Simulation summary

Na3NdSc2Te6 [C2/m], Na on Nd's site
functional: r2SCAN+rVV10 with HSE06 band edges
remark: further charges may be stable; 4f levels left out
E(1−/2−) - E_VBM: 0.15 eV
E_CBM - E(1−/2−): 1.37 eV

L-antimony(III) oxyfluoride, interstitial hydrogen atom (H_i)
functional: DD-RSH-CAM
E(1+/1−) - E_VBM: 3.47 eV
E_CBM - E(1+/1−): 1.75 eV

tetragonal Ba3SrTi4O12 (barium strontium titanium oxide) [I4mm], vacancy on the titanium sublattice (V_Ti)
functional: r2SCAN with HSE06 band edges
remark: further charges may be stable; By its imaginary polar vibration the perfect crystal would distort at 0 K, and these numbers are for the undistorted form
E(2+/1+) - E_VBM: 0.31 eV
E_CBM - E(2+/1+): 3.01 eV
E(1+/4−) - E_VBM: 0.97 eV
E_CBM - E(1+/4−): 2.36 eV

rhombohedral ZnInPS [R3m], vacancy on the indium sublattice (V_In)
functional: r2SCAN with HSE06 band edges
remark: further charges may be stable
E(1+/1−) - E_VBM: 0.85 eV
E_CBM - E(1+/1−): 0.84 eV
E(1−/3−) - E_VBM: 1.58 eV
E_CBM - E(1−/3−): 0.12 eV

orthorhombic CsErCdTe3 (cesium erbium cadmium telluride) [Cmcm], antisite cesium on the cadmium sublattice (Cs_Cd)
functional: r2SCAN+rVV10 with HSE06 band edges
remark: 4f levels left out
E(1+/0) - E_VBM: 0.43 eV
donor ionization energy (1+/0): 1.77 eV

tetragonal calcium selenogallate [I422], interstitial selenium (Se_i)
functional: r2SCAN+rVV10 with HSE06 band edges
E(1−/2−) - E_VBM: 2.48 eV
E_CBM - E(1−/2−): 0.15 eV

tetragonal silver indium selenide, interstitial hydrogen atom (H_i)
functional: HSE
E(1+/0) - E_VBM: 0.92 eV
donor ionization energy (1+/0): 0.01 eV

tetragonal AgCuHgSiSe4 [I-4], vacancy on the copper sublattice (V_Cu)
functional: HSE
acceptor ionization energy (0/1−): 0.04 eV
E_CBM - E(0/1−): 0.81 eV

Sr2NF [Fd-3m], O on F's site
functional: HSE
remark: further charges may be stable
acceptor ionization energy (0/1−): 0.60 eV
E_CBM - E(0/1−): 1.85 eV

m-hafnium oxide, nitrogen–fluorine complex (N_O–F_i)
functional: PBE0
remark: N_O–F_i(+2) can rearrange into a lower defect; the host may rearrange around N_O–F_i(+2); N_O–F_i(0) can rearrange into a lower defect; N_O–F_i can rearrange into a lower defect
E(2+/0) - E_VBM: 2.23 eV

orthorhombic BiInS3 (bismuth indium sulfide) [Pnma], tin replacing bismuth (Sn_Bi)
functional: r2SCAN+rVV10 with HSE06 band edges
remark: further charges may be stable
E(1+/1−) - E_VBM: 1.10 eV
E_CBM - E(1+/1−): 1.07 eV

monoclinic potassium metaphosphate [P21/c], vacancy on the oxygen sublattice (V_O), site multiplicity 4, Wyckoff letter e, coordinates 0.27 0.55 0.03
functional: r2SCAN with HSE06 band edges
remark: further charges may be stable
E(2+/0) - E_VBM: 2.82 eV
E_CBM - E(2+/0): 4.22 eV

Sr(OH)2 [Pnma], Y on Sr's site
functional: r2SCAN with HSE06 band edges
E(1+/0) - E_VBM: 5.66 eV
donor ionization energy (1+/0): 0.26 eV
acceptor ionization energy (0/1−): 5.74 eV
E_CBM - E(0/1−): 0.18 eV

cubic Sc3Ga5O12 (scandium gallium oxide) [Ia-3d], antisite gallium on the scandium sublattice (Ga_Sc)
functional: HSE
E(4+/2+) - E_VBM: 0.47 eV
E_CBM - E(4+/2+): 4.97 eV
E(2+/0) - E_VBM: 0.98 eV
E_CBM - E(2+/0): 4.46 eV
E(0/2−) - E_VBM: 4.49 eV
E_CBM - E(0/2−): 0.95 eV

rhombohedral MgZrN2 (magnesium zirconium nitride) [R-3m], erbium replacing zirconium (Er_Zr)
functional: r2SCAN with HSE06 band edges
remark: 4f levels left out
acceptor ionization energy (0/1−): 0.01 eV
E_CBM - E(0/1−): 2.04 eV

ScInS2 [R-3m], interstitial S
functional: r2SCAN with HSE06 band edges
remark: further charges may be stable
E(0/2−) - E_VBM: 0.39 eV
E_CBM - E(0/2−): 0.44 eV